Calculated properties

Ti₅Cu (space group Cmmm)
functional: PBEsol
volume of the unit cell (Z = 2): 189.3 Å³